[r²SCAN + spin-orbit coupling] yttrium scandium nitride YScN2 (P4/mmm, tetragonal) (remark: The undoped crystal's own electrons and holes change the coefficient by 10 μV/K or more up to 10¹⁹ per cm³ at 600 K and up to 10¹⁹ at 900 K, and the second set's often at heavier doping and lower temperature too. Those values, of which some even have their sign reversed, hang on the gap, and on giving electrons and holes the same relaxation time. r2SCAN usually makes a gap too narrow. HSE06 gives these bands a gap of 0.97 eV): undoped conductivity over relaxation time (a, 300 K) = 0.00097 ×10¹⁸ per Ω m s, undoped conductivity over relaxation time (a, 600 K) = 0.16 ×10¹⁸ per Ω m s, undoped conductivity over relaxation time (a, 900 K) = 1.1 ×10¹⁸ per Ω m s, undoped conductivity over relaxation time (c, 300 K) = 0.0010 ×10¹⁸ per Ω m s, undoped conductivity over relaxation time (c, 600 K) = 0.16 ×10¹⁸ per Ω m s, undoped conductivity over relaxation time (c, 900 K) = 1.2 ×10¹⁸ per Ω m s
[r²SCAN + spin-orbit coupling] zirconium aluminum carbide ZrAl8C7 (R-3m, rhombohedral) (remark: The undoped crystal's own electrons and holes change the coefficient by 10 μV/K or more up to 10²⁰ per cm³ at 300 K, up to 10²¹ at 600 K and up to 10²¹ at 900 K, and the second set's often at heavier doping and lower temperature too. Those values, of which some even have their sign reversed, hang on the overlap, and on giving electrons and holes the same relaxation time. r2SCAN can close a real gap. HSE06 gives these bands a gap of 0.30 eV): undoped conductivity over relaxation time (300 K) = 7.1 ×10¹⁸ per Ω m s, undoped conductivity over relaxation time (600 K) = 14 ×10¹⁸ per Ω m s, undoped conductivity over relaxation time (900 K) = 20 ×10¹⁸ per Ω m s
[r²SCAN + spin-orbit coupling] ordered Ba0.5Sr0.5Te2 (P4/nbm, tetragonal) (remark: The undoped crystal's own electrons and holes change the coefficient by 10 μV/K or more up to 10¹⁸ per cm³ at 600 K and up to 10¹⁹ at 900 K, and the second set's often at heavier doping and lower temperature too. Those values hang on the gap, and on giving electrons and holes the same relaxation time. r2SCAN usually makes a gap too narrow. HSE06 gives these bands a gap of 0.94 eV): undoped conductivity over relaxation time (a, 300 K) = 4.8e-05 ×10¹⁸ per Ω m s, undoped conductivity over relaxation time (a, 600 K) = 0.045 ×10¹⁸ per Ω m s, undoped conductivity over relaxation time (a, 900 K) = 0.57 ×10¹⁸ per Ω m s, undoped conductivity over relaxation time (c, 300 K) = 7.7e-06 ×10¹⁸ per Ω m s, undoped conductivity over relaxation time (c, 600 K) = 0.0061 ×10¹⁸ per Ω m s, undoped conductivity over relaxation time (c, 900 K) = 0.064 ×10¹⁸ per Ω m s
[r²SCAN + spin-orbit coupling] ThOSe (P4/nmm, tetragonal) (remark: The undoped crystal's own electrons and holes change the coefficient by 10 μV/K or more up to 10¹⁸ per cm³ at 900 K, and the second set's often at heavier doping and lower temperature too. Those values hang on the gap, and on giving electrons and holes the same relaxation time. r2SCAN usually makes a gap too narrow. HSE06 gives these bands a gap of 1.36 eV): undoped conductivity over relaxation time (a, 600 K) = 0.00018 ×10¹⁸ per Ω m s, undoped conductivity over relaxation time (a, 900 K) = 0.0094 ×10¹⁸ per Ω m s, undoped conductivity over relaxation time (c, 600 K) = 8.1e-05 ×10¹⁸ per Ω m s, undoped conductivity over relaxation time (c, 900 K) = 0.0044 ×10¹⁸ per Ω m s
[r²SCAN + spin-orbit coupling] stannite Cu2HgSnSe4 (I-42m, tetragonal) (remark: The undoped crystal's own electrons and holes change the coefficient by 10 μV/K or more up to 10¹⁹ per cm³ at 300 K, up to 10²⁰ at 600 K and up to 10²⁰ at 900 K, and the second set's often at heavier doping and lower temperature too. Those values, of which some even have their sign reversed, hang on the gap, and on giving electrons and holes the same relaxation time. r2SCAN can close a real gap): undoped conductivity over relaxation time (300 K) = 0.85 ×10¹⁸ per Ω m s, undoped conductivity over relaxation time (600 K) = 2.7 ×10¹⁸ per Ω m s, undoped conductivity over relaxation time (900 K) = 5.9 ×10¹⁸ per Ω m s
[r²SCAN + spin-orbit coupling] Sb2Se3 (R-3c, rhombohedral) (remark: The undoped crystal's own electrons and holes change the coefficient by 10 μV/K or more up to 10¹⁸ per cm³ at 300 K, up to 10¹⁹ at 600 K and up to 10²⁰ at 900 K, and the second set's often at heavier doping and lower temperature too. Those values, of which some even have their sign reversed, hang on the gap, and on giving electrons and holes the same relaxation time. r2SCAN usually makes a gap too narrow. HSE06 gives these bands a gap of 0.30 eV): undoped conductivity over relaxation time (a, 300 K) = 0.58 ×10¹⁸ per Ω m s, undoped conductivity over relaxation time (a, 600 K) = 3.6 ×10¹⁸ per Ω m s, undoped conductivity over relaxation time (a, 900 K) = 8.0 ×10¹⁸ per Ω m s, undoped conductivity over relaxation time (c, 300 K) = 0.31 ×10¹⁸ per Ω m s, undoped conductivity over relaxation time (c, 600 K) = 2.0 ×10¹⁸ per Ω m s, undoped conductivity over relaxation time (c, 900 K) = 4.7 ×10¹⁸ per Ω m s
[HSE06 + spin-orbit coupling] ordered Cd0.2Zn0.8Te (P3m1, trigonal): undoped conductivity over relaxation time (a, 900 K) = 0.00016 ×10¹⁸ per Ω m s